Computed values

[r²SCAN] NaAgTcCl6 (P-31c): mean atomic spin moment of technetium including its induced spin density = 3 μB
[r²SCAN+U] Mn2In2O7 (Fd-3m): mean atomic spin moment of manganese including its induced spin density = 3 μB
[r²SCAN] monoclinic AgRuF₅ (C2/c, #15): mean atomic spin moment of ruthenium including its induced spin density = 2 μB
[r²SCAN] BaCaMnS3 (Cmcm): mean atomic spin moment of manganese including its induced spin density = 4.9 μB
[r²SCAN+U] TlMnF4 (C2/c): mean atomic spin moment of manganese including its induced spin density = 4 μB
[r²SCAN] K3NaPd2F9 (P-3m1): mean atomic spin moment of palladium including its induced spin density = 1.5 μB
[r²SCAN] trigonal MnIrAsO₆ (P3̄1c, #163): mean atomic spin moment of manganese including its induced spin density = 3 μB
[r²SCAN] HfCo2Zn (P4/mmm) (remark: The state that began with all its spins parallel has lost its moments, and lies 14 meV per spin above this order in r2SCAN, which is far less than parallel spins do in the model. So its spins don't follow the model, and none of these values can be relied on): mean atomic spin moment of cobalt including its induced spin density = 0.60 μB
[r²SCAN] LaFeSi (Pnma): mean atomic spin moment of iron including its induced spin density = 2.27 μB
[r²SCAN+U] trigonal CsFe(SeO₄)₂ (P3̄m1, #164): mean atomic spin moment of iron including its induced spin density = 5 μB
[r²SCAN+U] orthorhombic EuRhIn₂ (Cmcm, #63): mean atomic spin moment of europium including its induced spin density = 7.11 μB
[r²SCAN] cubic Co₅MnSe₈ (F4̄3m, #216): mean atomic spin moment of manganese including its induced spin density = 4.7 μB